compound & symmetry & theory & result \\
\hline
LiIO$_{3}$ & P6$_{3}$ & HSEsol & unit cell volume 127.5 Å³; number of formula units Z 2 \\
TaW2 & Fd-3m & r²SCAN & unit-cell volume (Z = 8) 414.4 Å³ \\
Li$_{2}$TaNbS$_{6}$ & R3 & PET-OMat-S (machine-learned potential) & volume of the conventional unit cell (hexagonal axes, 30 atoms) 600.1 Å³ \\
Cd$_{4}$(OH)BrCl$_{4}$F$_{2}$ & R$\bar{3}$m & HSE06+D3 & volume of the conventional unit cell (hexagonal axes, Z = 6) 1509 Å³; volume per atom 19.35 Å³ \\
BaGe2 & P6/mmm & MACE-MPA-0 (machine-learned potential) & cell volume V (Z = 1) 88.38 Å³ \\
Pb$_{4}$As$_{2}$ClBr & P2/m & vdW-DF3-opt1 & unit cell volume 234.4 Å³; number of formula units Z 1; volume per atom 29.30 Å³ \\
In$_{5}$ScN$_{6}$ & P31m & r²SCAN & cell volume V 184.6 Å³; number of atoms in the cell 12; volume per atom 15.38 Å³ \\
Al$_{6}$PAs$_{5}$ & P3m1 & PBEsol & cell volume (Z = 1) 269.6 Å³ \\
In4Al2N3As3 & P3m1 & LDA & unit cell volume (Z = 1) 227.0 Å³ \\
Ti$_{2}$HfVSi$_{8}$ & C222 & PBEsol & conventional cell volume 336.6 Å³; number of formula units Z 2 \\
BaPtZnGa & R3m & r²SCAN & unit cell volume (hexagonal axes, 12 atoms) 293.8 Å³; volume per atom 24.48 Å³ \\
C$_{28}$H$_{28}$N$_{2}$NiO$_{2}$S$_{4}$ & P$\bar{1}$ & r2SCAN+rVV10 & unit cell volume 663.7 Å³; number of formula units Z 1 \\